Rb$_2$MnP$_4$O$_{12}$ (P2$_1$/c, #14); HSE06; computed lowest direct bandgap 5.56 eV
Ruddlesden–Popper BaLa$_2$In$_2$O$_7$, nitrogen at the oxygen position, site multiplicity 8, Wyckoff letter h, frac. coords 0 0.5 0.11; HSE06 (remark: further charges may be stable); transition level (3+/+) above E$_v$ 1.20 eV; transition level (3+/+) below E$_c$ 2.88 eV; donor level (+/0) above E$_v$ 1.34 eV; donor level (+/0) below E$_c$ 2.74 eV; acceptor level (0/-) above E$_v$ 1.59 eV; acceptor level (0/-) below E$_c$ 2.49 eV
CdBeBr4 (P-42c); r2SCAN+rVV10 shifted to the HSE06 gap; refractive index in the long-wavelength limit 1.85; high-frequency dielectric constant 3.43; n(589 nm) 1.89; static electronic birefringence 0.010; birefringence at 589 nm 0.009; constringence 29
PbFCl-type BaBrF; r2SCAN+rVV10; m$_h$ (∥ ab) 2.3 m0; hole effective mass along c 6.0 m0
Sr$_2$AuAs (R3m, #160); PBEsol; lowest optical-branch frequency at the BZ center (negative for an imaginary mode) 56.45 1/cm
Pt$_8$Cu$_7$In$_3$ (Cmmm, #65); vdW-DF-cx; ρ 14.96 g/cc; energy above the lowest-energy combination of other phases 31 meV per atom; Fermi-level density of states 0.34 per eV per atom
ordered MgSi$_{0.5}$Ge$_{0.5}$Sb$_2$ (I$\bar{4}$, #82); AM05; bulk modulus B$_0$ 44 GPa
ScFeAl (Amm2, #38); r2SCAN; N(E$_F$) 0.40 per eV per atom
RuIn$_3$ (P4$_2$/mnm, #136); HSE06 with spin–orbit coupling; intrinsic carrier density at room temperature 6.4e+14 per cm³; intrinsic carrier density at 600 K 5.9e+17 per cm³; intrinsic carrier density at 900 K 8.7e+18 per cm³
Au$_2$AgSn$_4$ (R$\bar{3}$m, #166); PBEsol; D(E) averaged from about 0.2 eV below to about 0.2 eV above E$_F$ 0.397 states/eV per atom
Pb4CdTe5 (C2/m), (100) surface, 7.7 Å film; PBEsol; E$_{surf}$ 0.46 J m⁻²
Mg$_2$ScSbO$_6$ (R3, #146); Boltzmann equation in r2SCAN; ratio of coherence conductivity κ$_c$ to total lattice thermal conductivity κ$_L$ at room temperature (BTE with the r2SCAN functional) 2.46 %; ratio of maximum to minimum directional lattice thermal conductivity at room temperature from the Boltzmann transport equation with the r2SCAN functional 1.03; minimum over directions of the lattice thermal conductivity κ$_l$ at room temperature from r2SCAN Boltzmann transport 11.76 W/mK; r2SCAN Boltzmann-equation mean phonon linewidth relative to frequency at room temperature 1.12 %; κ$_l$,avg at room temperature (r²SCAN) 11.99 W/mK
TaNbCSe$_2$ (P3m1, #156); rev-vdW-DF2; formation energy from the elements -0.86 eV per atom
Zr$_4$ZnO$_2$ (Cmcm, #63); r2SCAN; C$_{abs}$/V of a small sphere in water (400–700 nm) 15 μm²/μm³; C$_{abs}$/V of a small sphere in water (700–1350 nm) 5.6 μm²/μm³
Cu$_2$MgO$_4$ (I4$_1$/a, #88), oxygen self-interstitial, μ$_i$ fixed by the host's decomposition phases; r2SCAN with HSE06 band edges; formation energy at the VBM for charge state +2 0.49 eV; formation energy at the VBM for charge state +1 1.16 eV; formation energy at the VBM for charge state 0 2.13 eV
ordered TiGe$_{1.5}$Si$_{0.5}$ (Pmma, #51), Ge 3d core-level photoemission, reference: germanium, in space group 227; r2SCAN; Fermi-level-referenced binding energy (BE) 29.18 eV; core-level shift -0.18 eV; initial-state shift 0.08 eV; final-state contribution to the CLS -0.27 eV
(11$\bar{2}$0) BaNbRhO$_6$ surface (P312, #149), 10.5-Å-thick slab; LDA (remark: doubtful: it includes the strain energy of another functional's geometry); E$_{surf}$ 0.81 J m⁻²
RbPaS3 (Pm-3m); r2SCAN+rVV10; mean atomic volume 28.7 Å3/atom
Ac$_3$FeO$_6$ (Cmc2$_1$, #36); r2SCAN+U; 2p orbital population per O atom (occupied states) 4.8; occupied O 2p band center relative to the valence band maximum -1.66 eV
BaFeNiAs$_2$ (I$\bar{4}$m2, #119); r2SCAN; distance between the nearest iron and arsenic atoms 2.37 angstrom; distance between the nearest nickel and arsenic atoms 2.37 angstrom; distance between the nearest barium and arsenic atoms 3.44 angstrom
TbSF (P4/nmm, #129), electrons as charge carriers; HSE06; Seebeck coefficient at 600 K and a carrier concentration of 1e+18 cm⁻³ -469 uV/K; Seebeck coefficient at 600 K and a carrier concentration of 1e+19 cm⁻³ -274 uV/K; Seebeck coefficient at 600 K and a carrier concentration of 1e+20 cm⁻³ -106 uV/K
In$_{24}$NbV$_7$O$_{56}$ (Fmm2, #42); r2SCAN; formation energy from the elements -2.03 eV per atom
Pb$_3$O$_4$ (Pbam, #55); r2SCAN; mean atoms-in-molecules (AIM) charge on Pb 1.56 e; mean atoms-in-molecules (AIM) charge on O -1.17 e
SrCaMgPBi (Cmc2$_1$, #36); HSE06; ρ 4.436 g/cc; average nearest-neighbour interatomic distance 2.816 angstrom; unit cell dimension a 4.461 angstrom; b lattice parameter 16.86 angstrom; unit-cell edge length c 7.807 angstrom; average distance from Bi to its 8 nearest neighbors 3.248 angstrom